orthorhombic Fe3O4 (Imma) (double counting: following, bands: pbesol, kelvin: 600) was studied in PBEsol+DMFT at 600 K, paramagnetic (remark: probably too wide), where its PM-phase electronic gap within DMFT equals 3.3 eV.